At the r²SCAN level, Cu₃FeSe₄ [Pmn2₁] shows a nearest neighbours (Fe–Se) of 2.36 Å and a nearest neighbours (Cu–Se) of 2.37 Å.
According to r²SCAN+rVV10, PuSe₄ThTl₂ [P2/m] has a states at Fermi level with spin-orbit coupling of 0.46 per eV per atom.